[HSE06] B2 MgO: complexity factor of the electrons in HSE06 = 1, electron mass in HSE06, in the lightest direction = 0.31 mₑ, electron mass in HSE06, in the heaviest direction = 0.31 mₑ, assured complexity factor of the electrons in HSE06 = 1, assured density-of-states mass of the electrons in HSE06 = 0.30 mₑ